First-principles data

tetragonal BeCdSn2P4 (I-4, tetragonal), free carriers (electrons) by HSE06 + spin-orbit coupling → largest ratio of power factor to scattering time at 300 K with a thermopower of at least 100 μV/K in magnitude 6.1 ×10¹⁰ W/(m K² s), largest ratio of power factor to scattering time at 600 K with a thermopower of at least 100 μV/K in magnitude 38 ×10¹⁰ W/(m K² s)
ZnCrO4 (Cmcm), electrons by HSE06 + spin-orbit coupling → (PF/τ)_max (300 K) 11 ×10¹⁰ W/(m K² s), (PF/τ)_max (600 K) 27 ×10¹⁰ W/(m K² s), (PF/τ)_max (900 K) 35 ×10¹⁰ W/(m K² s)
cubic Pb2MgWO6, free carriers (electrons) by r2SCAN + spin-orbit coupling → (PF/τ)_max (300 K) 17 ×10¹⁰ W/(m K² s), (PF/τ)_max (600 K) 52 ×10¹⁰ W/(m K² s), (PF/τ)_max (900 K) 84 ×10¹⁰ W/(m K² s)
monoclinic Hg(NO3)(OH) (P2_1/c, monoclinic), positive charge carriers (holes) by r2SCAN + spin-orbit coupling (remark: The holes are so heavy that they may hop rather than move in bands, which the calculation assumes) → (PF/τ)_max (300 K) 8.9 ×10¹⁰ W/(m K² s), (PF/τ)_max (600 K) 11 ×10¹⁰ W/(m K² s), (PF/τ)_max (900 K) 9.8 ×10¹⁰ W/(m K² s)
tetragonal Cu2MgSiS4 (I-42m, tetragonal), free carriers (electrons) by r2SCAN + spin-orbit coupling → (PF/τ)_max (300 K) 17 ×10¹⁰ W/(m K² s), (PF/τ)_max (600 K) 48 ×10¹⁰ W/(m K² s), (PF/τ)_max (900 K) 76 ×10¹⁰ W/(m K² s)
orthorhombic BaAuSeF (Cmme, orthorhombic), positive charge carriers (holes) by r2SCAN + spin-orbit coupling → (PF/τ)_max (300 K) 5.7 ×10¹⁰ W/(m K² s), (PF/τ)_max (600 K) 12 ×10¹⁰ W/(m K² s), (PF/τ)_max (900 K) 21 ×10¹⁰ W/(m K² s)
orthorhombic Rb3IO5 (Cmcm, orthorhombic), free carriers (electrons) by r2SCAN + spin-orbit coupling → (PF/τ)_max (300 K) 3.1 ×10¹⁰ W/(m K² s), (PF/τ)_max (600 K) 8.2 ×10¹⁰ W/(m K² s), (PF/τ)_max (900 K) 14 ×10¹⁰ W/(m K² s)
tetragonal TlGaSe2 (I4/mcm, tetragonal), positive charge carriers (holes) by HSE06 + spin-orbit coupling → (PF/τ)_max (300 K) 6.6 ×10¹⁰ W/(m K² s), (PF/τ)_max (600 K) 14 ×10¹⁰ W/(m K² s), (PF/τ)_max (900 K) 22 ×10¹⁰ W/(m K² s)
tetragonal ordered CuIn0.5Al0.5S2 (I-42m, tetragonal), positive charge carriers (holes) by r2SCAN + spin-orbit coupling (remark: The undoped crystal's own electrons and holes change the coefficient by 10 μV/K or more up to 10¹⁸ per cm³ at 900 K, and the second set's often at heavier doping and lower temperature too. Those values hang on the gap, and on giving electrons and holes the same relaxation time. r2SCAN usually makes a gap too narrow. HSE06 gives these bands a gap of 1.75 eV) → largest ratio of power factor to scattering time at 300 K with a thermopower of at least 100 μV/K in magnitude 13 ×10¹⁰ W/(m K² s)
monoclinic Cu3AsSe2S2 (C2, monoclinic), free carriers (electrons) by HSE06 + spin-orbit coupling → (PF/τ)_max (300 K) 4.8 ×10¹⁰ W/(m K² s), (PF/τ)_max (600 K) 14 ×10¹⁰ W/(m K² s), (PF/τ)_max (900 K) 24 ×10¹⁰ W/(m K² s)
monoclinic MgSeO3·2H2O (P2_1/c, monoclinic), positive charge carriers (holes) by r2SCAN + spin-orbit coupling (remark: The holes are so heavy that they may hop rather than move in bands, which the calculation assumes) → (PF/τ)_max (300 K) 5.7 ×10¹⁰ W/(m K² s)
FeSe2 (Pa-3), electrons by HSE06 + spin-orbit coupling → (PF/τ)_max (300 K) 2.6 ×10¹⁰ W/(m K² s), (PF/τ)_max (600 K) 7.2 ×10¹⁰ W/(m K² s), (PF/τ)_max (900 K) 13 ×10¹⁰ W/(m K² s)
Na2Mg2FeH8 (Pbam), holes by HSE06 + spin-orbit coupling (remark: The holes are so heavy that they may hop rather than move in bands, which the calculation assumes) → (PF/τ)_max (300 K) 5.5 ×10¹⁰ W/(m K² s), (PF/τ)_max (600 K) 6.4 ×10¹⁰ W/(m K² s), (PF/τ)_max (900 K) 7.0 ×10¹⁰ W/(m K² s)
cubic BaPtGe (P2_13, cubic), positive charge carriers (holes) by HSE06 + spin-orbit coupling → (PF/τ)_max (300 K) 0.55 ×10¹⁰ W/(m K² s), (PF/τ)_max (600 K) 2.1 ×10¹⁰ W/(m K² s), (PF/τ)_max (900 K) 4.6 ×10¹⁰ W/(m K² s)
PtS (P42/mmc), holes by r2SCAN + spin-orbit coupling (remark: The undoped crystal's own electrons and holes change the coefficient by 10 μV/K or more up to 10¹⁸ per cm³ at 600 K and up to 10¹⁹ at 900 K, and the second set's often at heavier doping and lower temperature too. Those values, of which some even have their sign reversed, hang on the gap, and on giving electrons and holes the same relaxation time. r2SCAN usually makes a gap too narrow. HSE06 gives these bands a gap of 1.48 eV) → (PF/τ)_max (300 K) 16 ×10¹⁰ W/(m K² s), (PF/τ)_max (600 K) 49 ×10¹⁰ W/(m K² s), (PF/τ)_max (900 K) 84 ×10¹⁰ W/(m K² s)
tetragonal Rb3Nb(O2)4 (I-42m, tetragonal), free carriers (electrons) by r2SCAN + spin-orbit coupling → (PF/τ)_max (300 K) 5.0 ×10¹⁰ W/(m K² s), (PF/τ)_max (600 K) 6.7 ×10¹⁰ W/(m K² s), (PF/τ)_max (900 K) 5.8 ×10¹⁰ W/(m K² s)
monoclinic HoP5 (P2_1/m, monoclinic), positive charge carriers (holes) by HSE06 → (PF/τ)_max (300 K) 5.1 ×10¹⁰ W/(m K² s), (PF/τ)_max (600 K) 16 ×10¹⁰ W/(m K² s), (PF/τ)_max (900 K) 27 ×10¹⁰ W/(m K² s)
Li3RhH4 (Cmcm), electrons by HSE06 + spin-orbit coupling → largest ratio of power factor to scattering time at 300 K with a thermopower of at least 100 μV/K in magnitude 11 ×10¹⁰ W/(m K² s), largest ratio of power factor to scattering time at 600 K with a thermopower of at least 100 μV/K in magnitude 41 ×10¹⁰ W/(m K² s)
c-BN, positive charge carriers (holes) by r2SCAN + spin-orbit coupling → (PF/τ)_max (300 K) 20 ×10¹⁰ W/(m K² s), (PF/τ)_max (600 K) 54 ×10¹⁰ W/(m K² s), (PF/τ)_max (900 K) 95 ×10¹⁰ W/(m K² s)
hexagonal NaAuTe (P6_3/mmc, hexagonal), positive charge carriers (holes) by r2SCAN + spin-orbit coupling (remark: The undoped crystal's own electrons and holes change the coefficient by 10 μV/K or more up to 10²⁰ per cm³ at 300 K, up to 10²⁰ at 600 K and up to 10²⁰ at 900 K, and the second set's often at heavier doping and lower temperature too. Those values, of which some even have their sign reversed, hang on the overlap, and on giving electrons and holes the same relaxation time. r2SCAN can close a real gap) → (PF/τ)_max (300 K) 6.3 ×10¹⁰ W/(m K² s), (PF/τ)_max (600 K) 20 ×10¹⁰ W/(m K² s), (PF/τ)_max (900 K) 38 ×10¹⁰ W/(m K² s)
Zn2GaAsO6 (C2/c), holes by r2SCAN + spin-orbit coupling → (PF/τ)_max (300 K) 25 ×10¹⁰ W/(m K² s), (PF/τ)_max (600 K) 31 ×10¹⁰ W/(m K² s), (PF/τ)_max (900 K) 32 ×10¹⁰ W/(m K² s)
rhombohedral K3Ag3As2 (R-3m, rhombohedral), positive charge carriers (holes) by r2SCAN + spin-orbit coupling → largest ratio of power factor to scattering time at 300 K with a thermopower of at least 100 μV/K in magnitude 5.9 ×10¹⁰ W/(m K² s)
Bi3Mg2Sb3O14 (R-3m), electrons by HSE06 + spin-orbit coupling → largest ratio of power factor to scattering time at 300 K with a thermopower of at least 100 μV/K in magnitude 3.7 ×10¹⁰ W/(m K² s)
tetragonal ordered Ga0.5Al0.5Sb (I-42d, tetragonal), positive charge carriers (holes) by HSE06 + spin-orbit coupling → (PF/τ)_max (300 K) 4.8 ×10¹⁰ W/(m K² s), (PF/τ)_max (600 K) 16 ×10¹⁰ W/(m K² s), (PF/τ)_max (900 K) 34 ×10¹⁰ W/(m K² s)